When RuYO4 in P2_1/c is calculated with r2SCAN, the net magnetic moment is 0.00 μB per formula unit. When VFe2ScN in P4/mmm is calculated with r2SCAN+SOC (remark: another spin order may be lower), the total magnetic moment is 1.11 μB/formula unit.